First-principles data

| formula | space group | theory | result |
|---|---|---|---|
| Si2GeC | P-4m2, No. 115 | GFN1-xTB (tight binding) | cell volume V 65.24 Å³; number of atoms in the cell 4; volume per atom 16.31 Å³ |
| ScZr2AgCu2Al3 | Amm2, No. 38 | WC | cell volume V (18 atoms) 306.3 Å³; volume per atom 17.02 Å³ |
| Mg2Cd3Se5 | I-4m2, No. 119 | DFT (PBEsol) | cell volume V 547.4 Å³; number of formula units Z 2; volume per atom 27.37 Å³ |
| HgMg2ZnTe4 | Pmm2, No. 25 | DFT (PBEsol) | cell volume V 257.1 Å³; number of formula units Z 1 |
| Y2CoPtB | P4/mmm, No. 123 | r2SCAN meta-GGA | cell volume V (Z = 1) 92.06 Å³ |
| strontium titanium trioxide | R-3, No. 148 | r2SCAN meta-GGA | cell volume V (hexagonal axes) 396.8 Å³; number of formula units Z 6; volume per atom 13.23 Å³ |
| TiGaB | P-6m2, No. 187 | r2SCAN meta-GGA | cell volume V (3 atoms) 36.50 Å³ |
| Cu2AlBSe4 | I-4, No. 82 | r2SCAN meta-GGA | cell volume V (Z = 2) 307.2 Å³ |
| LaCoGa5 | P4/mmm, No. 123 | HSE06 hybrid DFT | cell volume V 129.0 Å³; number of atoms in the cell 7 |
| ordered Hg0.5Cd0.5Te | Cm, No. 8 | HSE06 hybrid DFT | cell volume V (16 atoms) 565.5 Å³ |
| SbB3N3 | P3, No. 143 | r²SCAN+rVV10 | cell volume V 194.9 Å³; number of formula units Z 2; volume per atom 13.92 Å³ |
| Hg3(AsO4)Br | P213, No. 198 | r2SCAN meta-GGA | cell volume V 620.3 Å³; number of atoms in the cell 36 |
| ordered Al0.5Ga0.5P0.5As0.5 | R3m, No. 160 | PBE+D3(BJ) | cell volume V (hexagonal axes, 12 atoms) 260.7 Å³ |
| SrAgSH | P4/nmm | r2SCAN meta-GGA | cell volume V 148.9 Å³; number of atoms in the cell 8; volume per atom 18.62 Å³ |
| ZrHfTiO | Immm, No. 71 | MACE-MPA-0 (machine-learned potential) | cell volume V (Z = 4) 259.6 Å³ |
| 4H-gold | - | DFT (PBEsol) | cell volume V (4 atoms) 68.02 Å³ |
| titanium orthosilicate | Cmmm, No. 65 | PET-OMAD-S (machine-learned potential) | cell volume V (Z = 2) 109.0 Å³ |
| Cs2IBr3 | Cm, No. 8 | HSE06 hybrid DFT | cell volume V 619.8 Å³; number of formula units Z 2; volume per atom 51.65 Å³ |
| HgInAlTe4 | I-4, No. 82 | PET-MAD-S 1.6 (machine-learned potential) | cell volume V 488.0 Å³; number of atoms in the cell 14 |
| C5FeS5 | C2/c, No. 15 | r²SCAN+rVV10 | cell volume V 988.1 Å³; number of atoms in the cell 44 |
| MgCd2SSe2 | Cm | HSE06 hybrid DFT | cell volume V (12 atoms) 322.1 Å³ |
| C4H4N6O5 | P21/c, No. 14 | SevenNet-l3i5+D3(BJ) (machine-learned potential) | cell volume V (76 atoms) 726.6 Å³ |
| Si3GeSn2 | P3m1, No. 156 | SevenNet-0 (machine-learned potential) | cell volume V (6 atoms) 153.8 Å³ |
| Ti2TaSn2C2 | R-3m, No. 166 | r2SCAN meta-GGA | cell volume V (hexagonal axes) 316.3 Å³; number of atoms in the cell 21; volume per atom 15.06 Å³ |